Calculated properties

crystal & symmetry & method & remark & result \\
\hline
tetragonal NiPdH$_{2}$ & P4/mmm, tetragonal & DFT-r2SCAN & - & net magnetic moment 0.00 μB per formula unit \\
Y2PtGa3 & Cm & DFT-r2SCAN & - & total spin moment per formula unit 0.00 μB \\
NaCl-type AmTe & - & r2SCAN+rVV10 & - & total spin moment 7.0 μB per formula unit \\
monoclinic AmS$_{2}$Cl$_{2}$ & C2/m, monoclinic & r2SCAN+rVV10 & - & total magnetic moment 0.00 μB per formula unit \\
rhombohedral MgAg$_{2}$Mn$_{2}$O$_{6}$ & R-3, rhombohedral & DFT-PBEsol & - & net magnetic moment 6.00 μB per formula unit \\
MoBO₄ & I-4, No. 82 & DFT-HSE06 & another spin order may be lower & total spin moment 1.00 μB per formula unit \\
orthorhombic FeCoPtPd & Pmmm, orthorhombic & DFT (LDA) & another spin order may be lower & magnetic moment per formula unit 5.36 μB \\
rhombohedral Fe$_{4}$Co$_{8}$AlSi$_{3}$ & R-3m, rhombohedral & DFT-r2SCAN & - & magnetic moment 23.00 μB per formula unit \\
orthorhombic LiHf$_{2}$Os$_{3}$Si$_{3}$ & Amm2, orthorhombic & DFT-r2SCAN & - & total magnetic moment 0.00 μB per formula unit \\
tetragonal SrBiCl & P4/nmm, tetragonal & r2SCAN+rVV10 & - & magnetic moment 0.00 μB per formula unit \\
orthorhombic Rb$_{2}$CO$_{3}$ & Cmcm, orthorhombic & DFT-r2SCAN & - & total magnetic moment 0.00 μB per formula unit \\
monoclinic YAuZn$_{11}$ & C2/m, monoclinic & DFT-r2SCAN & - & total magnetic moment 0.00 μB per formula unit \\
tetragonal ScMnAu$_{2}$ & P4/mmm, tetragonal & PBEsol+SOC & not the ground state & net magnetic moment per f.u. 3.65 Bohr magnetons \\
Fe2Co2N & P4/mmm & DFT-PBE & - & total magnetic moment per formula unit 7.83 μB \\
tetragonal NiHg$_{2}$ & I4/mmm, tetragonal & DFT-r2SCAN & - & net magnetic moment 0.00 μB per formula unit \\
Cd4ZnSe5 & R3m & DFT-r2SCAN & - & net moment 0.00 μB/formula unit \\
monoclinic TaAs$_{2}$ & C2/m, monoclinic & DFT-r2SCAN & - & magnetic moment 0.00 μB/formula unit \\
Mo3S4 & P-1 & DFT-r2SCAN & - & magnetic moment 0.00 μB/formula unit \\
rhombohedral Y$_{2}$AgAu$_{4}$In & R-3m, rhombohedral & DFT-r2SCAN & - & magnetic moment 0.00 μB per formula unit \\
tetragonal Cs$_{3}$Ca$_{2}$Br$_{2}$Cl$_{5}$ & I4/mmm, tetragonal & r2SCAN+rVV10 & - & net magnetic moment 0.00 μB/formula unit \\
Cs2ReFBr5 & I4mm & HISS & not the ground state & net magnetic moment per f.u. 3.00 Bohr magnetons \\
monoclinic Ca$_{2}$NbMoO$_{6}$ & P2$_{1}$/c, monoclinic & DFT-HSE06 & - & net moment 0.00 μB/formula unit \\
trigonal Bi$_{2}$TeS & P3m1, trigonal & DFT-r2SCAN & - & M$_{tot}$ 0.00 μB per formula unit \\
trigonal Co$_{3}$Al$_{2}$Fe & P-3m1, trigonal & WC & - & magnetic moment per formula unit 5.00 μB \\